formula, space group, method, result
Ir3Rh5, "P4/mmm, #123", vdW-DF-C09, volume of the conventional unit cell (Z = 1) 110.6 Å³
CrUO6, "Ama2, #40", r2SCAN+U, unit cell volume (32 atoms) 689.0 Å³
rutile (TiO2), -, HSE12s, conventional cell volume 60.90 Å³; number of formula units Z 2
TiCu, "C2/m, #12", DFT (PBE), cell volume V 301.2 Å³; number of formula units Z 10; volume per atom 15.06 Å³